B2 TiCo
functional: PBEsol
magnetic moment per atom: 0.37 μB per atom

CdZnTe2 (R3m), Cr on Zn's site
functional: HSE06
(-1/0) charge transition level above the VBM: 1.22 eV
(-1/0) charge transition level below the CBM: 0.47 eV

Se4 Te2 V3 (#156)
functional: r²SCAN+rVV10
fractional change in magnetic moment per fractional change in volume: 0.50
bulk modulus (K): 30.6 GPa

Rb4PbO4 (P-1), at 300 K
functional: r2SCAN
phonon thermal conductivity: 0.82 W/mK
lattice contribution to thermal conductivity in the isotopically pure limit: 0.82 W/mK
lattice thermal conductivity at a crystallite size of 100 nm: 0.72 W/mK
phonon thermal diffusivity D$_{ph}$: 0.51 mm²/s
isochoric heat capacity Cv: 1.61 MJ/(m³ K)
heat-capacity-weighted anharmonic linewidth-to-frequency ratio in percent: 7.5

K3 S8 Sc3 Ti1 (#166)
functional: r²SCAN + SOC
spin splitting ΔE$_{VB}$: 0.00 meV
spin-splitting coefficient α$_{VB}$: 0.00 eV Å
conduction-band spin splitting: 0.00 meV
coefficient α of the linear-in-k spin splitting in the conduction band: 0.00 eV Å

ordered Y$_{3}$PtTe$_{1.5}$Se$_{0.5}$ (#12)
functional: r²SCAN+rVV10
cell volume per atom: 26.9 A^3/atom

film of hexagonal C (0001) on monoclinic PbTi$_{3}$O$_{7}$ (001)
functional: r²SCAN+rVV10
remark: this method failed a lab check: work of separation
interface separation energy: 0.31 J/m²

Pt2 Ru1 Zn1 (#119)
functional: PBEsol
calculated energy gap: 0.00 eV

Li6 O7 Sn2 (#2)
functional: r2SCAN
nearest-neighbour Li–O distance: 1.92 Å
nearest-neighbour Sn–O distance: 2.00 Å

Co1 Ge1 Zr2 (#31)
functional: r2SCAN
ΔH$_{f}$: -0.58 eV per atom

Cl6 K2 Na1 Sb1 (#14)
functional: r²SCAN+rVV10
calculated smallest direct gap: 3.72 eV
calculated E$_{gap}$ with SO coupling: 3.47 eV

CsIn2Br4 (C2)
functional: r²SCAN+rVV10
Cs-site V$_{zz}$: 2.66 ×10²¹ V/m²
asymmetry parameter of the electric field gradient at Cs: 0.53
magnitude of C$_{Q}$(Cs): 0.220 MHz
highest nuclear quadrupole resonance frequency of cesium: 0.046 MHz